Q: What does r2SCAN give for La₂Zn₃ [No. 43]?
A: The unscreened plasma energy of free electrons is 2.44 eV, the least unscreened plasma energy over polarisations is 2.12 eV, the lowest plasmon is 11.73 eV, the plasmonic quality −ε1/ε2 at 633 nm is 0.50, the sunlight absorbed by an opaque piece is 33 % and the daylight through a 10 nm film is 24 %.

Q: What does r2SCAN give for La₂PdAu₃Si₄ [No. 115]?
A: The unscreened plasma energy of free electrons is 4.24 eV, the least unscreened plasma energy over polarisations is 2.92 eV, the lowest plasmon is 13.72 eV, the sunlight absorbed by an opaque piece is 44 %, the daylight through a 10 nm film is 24 % and the width of hyperbolic range is 0.00 eV.

Task: estimate the r2SCAN result for Ag3Ga8Al2 [C2/m].
Answer: unscreened plasma energy of free electrons 5.80 eV, least unscreened plasma energy over polarisations 5.16 eV, lowest plasmon 13.44 eV, plasmonic quality −ε1/ε2 at 633 nm 0.85, sunlight absorbed by an opaque piece 22 % and daylight through a 10 nm film 11 %

Q: What does r2SCAN give for BaCaAu₂In₂ [No. 164]?
A: The unscreened plasma energy of free electrons is 3.90 eV, the least unscreened plasma energy over polarisations is 2.01 eV, the lowest plasmon is 7.87 eV, the plasmonic quality −ε1/ε2 at 633 nm is 0.24, the sunlight absorbed by an opaque piece is 43 % and the daylight through a 10 nm film is 32 %.

Q: What does r2SCAN give for Ti₅Si₂Sb [No. 140]?
A: The unscreened plasma energy of free electrons is 2.43 eV, the least unscreened plasma energy over polarisations is 2.12 eV, the lowest plasmon is 18.32 eV, the sunlight absorbed by an opaque piece is 48 %, the daylight through a 10 nm film is 27 % and the width of hyperbolic range is 0.00 eV.

Q: What does r2SCAN give for AgMnSeF₂ [No. 123]?
A: The unscreened plasma energy of free electrons is 4.33 eV, the least unscreened plasma energy over polarisations is 2.75 eV, the lowest plasmon is 2.17 eV, the width of clear window above plasmon is 0.92 eV, the plasmonic quality −ε1/ε2 at 633 nm is 1.0 and the sunlight absorbed by an opaque piece is 49 %.

Q: What does r2SCAN give for Sc₃Rh₄Sn [No. 166]?
A: The unscreened plasma energy of free electrons is 3.59 eV, the lowest plasmon is 12.68 eV, the sunlight absorbed by an opaque piece is 48 %, the daylight through a 10 nm film is 37 %, the width of hyperbolic range is 0.00 eV and the mean interband ε2 from 800 to 2500 nm is 34.

Task: estimate the r2SCAN+rVV10 result for La₃RhTe₂ [No. 139].
Answer: unscreened plasma energy of free electrons 2.90 eV, least unscreened plasma energy over polarisations 1.45 eV, lowest plasmon 1.26 eV, width of clear window above plasmon 0.00 eV, sunlight absorbed by an opaque piece 66 % and daylight through a 10 nm film 57 %

Task: estimate the r2SCAN result for Rh8Zn5B4 [Cmmm].
Answer: unscreened plasma energy of free electrons 3.95 eV, least unscreened plasma energy over polarisations 2.87 eV, lowest plasmon 16.80 eV, sunlight absorbed by an opaque piece 46 %, daylight through a 10 nm film 27 % and width of hyperbolic range 0.00 eV

Q: What does r2SCAN give for Sr₃Re₂O₉ [No. 166]?
A: The unscreened plasma energy of free electrons is 2.41 eV, the least unscreened plasma energy over polarisations is 0.84 eV, the lowest plasmon is 1.73 eV, the width of clear window above plasmon is 1.73 eV, the sunlight absorbed by an opaque piece is 62 % and the daylight through a 10 nm film is 98 %.

Task: estimate the r2SCAN result for Ca₁₂MgZn₆ [No. 204].
Answer: unscreened plasma energy of free electrons 2.23 eV, lowest plasmon 9.73 eV, plasmonic quality −ε1/ε2 at 633 nm 1.8, sunlight absorbed by an opaque piece 25 %, daylight through a 10 nm film 52 % and mean interband ε2 from 800 to 2500 nm 35

Q: What does r2SCAN give for AgGaAl [No. 107]?
A: The unscreened plasma energy of free electrons is 9.47 eV, the least unscreened plasma energy over polarisations is 8.47 eV, the lowest plasmon is 13.69 eV, the plasmonic quality −ε1/ε2 at 633 nm is 1.4, the sunlight absorbed by an opaque piece is 16 % and the daylight through a 10 nm film is 14 %.

Task: estimate the r2SCAN result for Ni₆Ge₂H [No. 225].
Answer: unscreened plasma energy of free electrons 3.49 eV, lowest plasmon 18.79 eV, plasmonic quality −ε1/ε2 at 633 nm 0.66, sunlight absorbed by an opaque piece 36 %, daylight through a 10 nm film 24 % and mean interband ε2 from 800 to 2500 nm 43

Task: estimate the r2SCAN result for BaPt6B4 [P-3m1].
Answer: unscreened plasma energy of free electrons 4.25 eV, least unscreened plasma energy over polarisations 3.97 eV, lowest plasmon 14.80 eV, sunlight absorbed by an opaque piece 50 %, daylight through a 10 nm film 32 % and width of hyperbolic range 0.04 eV

Task: estimate the r2SCAN result for YPd₄Ga₈ [No. 139].
Answer: unscreened plasma energy of free electrons 4.69 eV, least unscreened plasma energy over polarisations 4.16 eV, lowest plasmon 14.73 eV, plasmonic quality −ε1/ε2 at 633 nm 0.18, sunlight absorbed by an opaque piece 37 % and daylight through a 10 nm film 19 %

Q: What does r2SCAN give for La₄CoZn [No. 216]?
A: The unscreened plasma energy of free electrons is 1.34 eV, the lowest plasmon is 10.16 eV, the plasmonic quality −ε1/ε2 at 633 nm is 0.43, the sunlight absorbed by an opaque piece is 32 %, the daylight through a 10 nm film is 19 % and the mean interband ε2 from 800 to 2500 nm is 63.